Calculated properties

According to r2SCAN meta-GGA, CaPr2Ni2 in P-6m2 has a highest vibration at Γ, without the longitudinal shift of 276 cm⁻¹, a lowest optical vibration of 46 cm⁻¹ and a frequency of Ca in step with its own copies of 71 cm⁻¹. At the BLYP level, MgCdSe2 in P-4m2 (on the lattice of MgCdS2) shows a calculated smallest direct gap of 1.760 eV. According to r2SCAN meta-GGA, Mg₃Rh₃Ge in R3̄m, no. 166 has a wavelength (dip in reflectance) of 700 nm and a reflectance (dip in reflectance) of 54 %. According to PBE0, rock-salt CaO in Fm-3m (-2.4% uniaxial strain along [110]) has a calculated band gap of 5.96 eV. In experiments on unstrained CaO (rocksalt, Fm-3m), the band gap is 6.9 eV. At the r2SCAN meta-GGA level, K₃Yb(SO₄)₃ in Cc, no. 9 shows a sizes of spin moments (with spin-orbit coupling, Yb) of 0.85 μB and a net spin moment (with spin-orbit coupling) of 0.91 μB per formula unit. At the r2SCAN+rVV10 shifted to the HSE06 gap level, Ba₂HfS₄ in P2₁/m, no. 11 shows an onset of direct absorption at 1 per μm of 3.77 eV, a calculated onset above band gap of 0.33 eV, an onset of direct absorption at 10 per μm of 4.22 eV, a direct absorption at 589 nm of 0.00 per μm and an efficiency of an ideal solar cell 0.5 μm thick by direct absorption of 0.6 %. At the HSE06 with spin–orbit coupling level, electrons in SrP3 in C2/m shows a highest power factor over relaxation time (with a coefficient of at least 100 microvolt per K, 300 K) of 1.8 ×10¹⁰ W/(m K² s) and a highest power factor over relaxation time (with a coefficient of at least 100 microvolt per K, 600 K) of 6.3 ×10¹⁰ W/(m K² s). According to RPA, on RPBE's structures, the (112̄0) surface of NiAs-type PtBi (sites: 1) has an adsorption energy of H in the RPA of -0.31 eV. At the r2SCAN meta-GGA level, Sc₂Zr₃NbN₆ in C2/m, no. 12 shows a field gradient Vzz (Sc) of -0.32 ×10²¹ V/m², a field gradient's asymmetry (Sc) of 0.14, a quadrupole coupling size (Sc) of 1.70 MHz, a highest NQR line (Sc) of 0.364 MHz, a field gradient Vzz (Nb) of 0.95 ×10²¹ V/m² and a field gradient's asymmetry (Nb) of 0.73. At the r2SCAN meta-GGA level, AlTa₃N₆ in Ibca, no. 73 shows a net magnetic moment of 0.00 μB per atom. At the r2SCAN+U level, Ag₂Mn(BO₃)₂ in R3̄, no. 148 shows a mean Bader basin volume (Ag) of 16.5 Å³, a mean Bader basin volume (Mn) of 6.7 Å³, a mean Bader basin volume (B) of 1.6 Å³ and a mean Bader basin volume (O) of 12.2 Å³. At the vdW-DF-cx level, ReMoSe₄ in Cmm2, no. 35 (remark: doubtful: it includes the strain energy of another functional's geometry) shows a formation energy of -0.39 eV per atom. According to r2SCAN with HSE06 band edges, interstitial Ta in LuTaO4 in I41/a (remark: further charges may be stable; From another starting structure this defect rearranged the whole cell, so a lower form exists, its energies are upper limits, and its levels may be wrong) has a zero phonon line (hole capture at charge +3) of 3.43 eV, a relaxation energy (hole capture at charge +3) of 1.28 eV, an emission peak if radiative (hole capture at charge +3) of 2.14 eV and an emission width at 300 K (hole capture at charge +3) of 0.77 eV. At the r2SCAN meta-GGA level, zinc blende BePo (600 K) shows a frequency below which heat is carried in 100 nm grains (50%) of 67 cm-1 and a frequency below which heat is carried in 100 nm grains (90%) of 98 cm-1. At the r2SCAN meta-GGA level, LaZn₆Ga₂ in P4/mmm, no. 123 shows a quadrupole coupling size (Ga) of 19.8 MHz and a highest NQR line (Ga) of 9.91 MHz. At the r2SCAN meta-GGA level, Y4AlN3 in P63/mmc shows a colour CIELAB (L*) of 61, a colour CIELAB (a*) of 4, a colour CIELAB (b*) of 2 and a colour CIELAB (C*) of 5.